First-principles data

| compound | method | remark | result |
|---|---|---|---|
| Sr₀.₅Pb₀.₅Hf₀.₂₅Ge₀.₇₅O₃/YAl₀.₇₅In₀.₂₅O₃ heterojunction, coherently strained to (001)-oriented Sr₀.₅Pb₀.₅Hf₀.₂₅Ge₀.₇₅O₃ | a dielectric-dependent hybrid + SOC | this method failed a lab check: barrier for electrons | electron barrier from the first layer into the second 2.483 eV |
| Hg₀.₃₇₅Zn₀.₃₁₂₅Mg₀.₃₁₂₅S₀.₄₃₇₅Se₀.₃₁₂₅Te₀.₂₅/Cd₀.₅₆₂₅Mg₀.₄₃₇₅S₀.₂₅Se₀.₇₅ heterojunction, coherently strained to (001)-oriented InP | HSE06 + SOC | - | electron barrier from the first layer into the second 0.338 eV; hole barrier from the first layer into the second 0.759 eV; calculated first layer's gap 1.231 eV; calculated second layer's gap 2.328 eV |
| In0.875Ga0.125As/Al0.6875Ga0.3125As0.25Sb0.75 on In0.375Al0.625As(001) | HSE06 + SOC | - | electron barrier from the first layer into the second 1.04 eV; hole barrier from the first layer into the second -0.303 eV; calculated first layer's gap 0.376 eV; calculated second layer's gap 1.11 eV |
| InAs/AlAs₀.₁₂₅Sb₀.₈₇₅ heterojunction, coherently strained to (001)-oriented GaSb | HSE06 + SOC | - | electron barrier from the first layer into the second 1.377 eV; hole barrier from the first layer into the second -0.131 eV; calculated first layer's gap 0.263 eV; calculated second layer's gap 1.508 eV |
| ZnS₀.₅₆₂₅Se₀.₄₃₇₅/Zn₀.₅Mg₀.₅S heterojunction, coherently strained to (001)-oriented GaAs | HSE06 + SOC | - | electron barrier from the first layer into the second 0.294 eV; hole barrier from the first layer into the second 0.784 eV; calculated first layer's gap 2.62 eV; calculated second layer's gap 3.70 eV |
| Ge/Si₀.₆₈₇₅Ge₀.₃₁₂₅ heterojunction, coherently strained to (001)-oriented Si₀.₀₃₁₂₅Ge₀.₉₆₈₇₅ | HSE06 + SOC | - | electron barrier from the first layer into the second -0.513 eV; hole barrier from the first layer into the second 0.387 eV; calculated first layer's gap 0.714 eV; calculated second layer's gap 0.589 eV |
| β-Al₀.₇₅In₀.₅Ga₀.₇₅O₃/β-AlIn₀.₂₅Ga₀.₇₅O₃ heterojunction, coherently strained to (2̄01)-oriented β-AlIn₀.₂₅Ga₀.₇₅O₃ | a dielectric-dependent hybrid + SOC | - | electron barrier from the first layer into the second 0.449 eV; calculated first layer's gap 4.963 eV; calculated second layer's gap 5.769 eV |
| Cd₀.₅₆₂₅Mg₀.₄₃₇₅Te/Hg₀.₅Cd₀.₅Se₀.₁₈₇₅Te₀.₈₁₂₅ heterojunction, coherently strained to (001)-oriented CdTe | HSE06 + SOC | - | electron barrier from the first layer into the second -1.146 eV; hole barrier from the first layer into the second -0.473 eV; calculated first layer's gap 1.941 eV; calculated second layer's gap 0.322 eV |
| Hg0.5625Zn0.4375S/Zn0.375Cd0.625S on GaAs(001) | HSE06 + SOC | - | electron barrier from the first layer into the second 0.646 eV; hole barrier from the first layer into the second 0.382 eV; calculated first layer's gap 1.402 eV; calculated second layer's gap 2.430 eV |
| GaAs/In₀.₃₇₅Ga₀.₆₂₅As heterojunction, coherently strained to (001)-oriented In₀.₁₂₅Al₀.₈₇₅As | HSE06 + SOC | - | electron barrier from the first layer into the second -0.294 eV; hole barrier from the first layer into the second -0.0560 eV; calculated first layer's gap 1.14 eV; calculated second layer's gap 0.788 eV |
| CaZrO₃/AgNbO₃ heterojunction, coherently strained to (001)-oriented KTaO₃ | a dielectric-dependent hybrid + SOC | this method failed a lab check: barrier for electrons | electron barrier from the first layer into the second -2.680 eV |
| Si0.875Sn0.125/Si0.59375Ge0.40625 on Si0.875Sn0.125(001) | HSE06 + SOC | - | electron barrier from the first layer into the second 0.056 eV; hole barrier from the first layer into the second -0.038 eV; calculated first layer's gap 0.829 eV; calculated second layer's gap 0.847 eV |
| LaAlO₃/La₀.₅Y₀.₅AlO₃ heterojunction, coherently strained to (001)-oriented LaAlO₃ | a dielectric-dependent hybrid + SOC | this method failed a lab check: barrier for electrons | electron barrier from the first layer into the second 0.808 eV |
| ZnS₀.₂₅Te₀.₇₅/Hg₀.₅₆₂₅Zn₀.₄₃₇₅Se₀.₆₈₇₅Te₀.₃₁₂₅ heterojunction, coherently strained to (001)-oriented CdS₀.₅₆₂₅Se₀.₄₃₇₅ | HSE06 + SOC | - | electron barrier from the first layer into the second -1.280 eV; hole barrier from the first layer into the second -0.010 eV; calculated first layer's gap 1.760 eV; calculated second layer's gap 0.469 eV |
| YSc0.25In0.75O3/PbTiO3 on Sr0.5Pb0.5TiO3(001) | a dielectric-dependent hybrid + SOC | this method failed a lab check: barrier for electrons | electron barrier from the first layer into the second -2.10 eV |
| In₀.₁₂₅Ga₀.₈₇₅As/In₀.₁₂₅Ga₀.₈₇₅As₀.₆₈₇₅Sb₀.₃₁₂₅ heterojunction, coherently strained to (001)-oriented GaAs | HSE06 + SOC | - | electron barrier from the first layer into the second 0.112 eV; hole barrier from the first layer into the second -0.457 eV; calculated first layer's gap 1.09 eV; calculated second layer's gap 0.745 eV |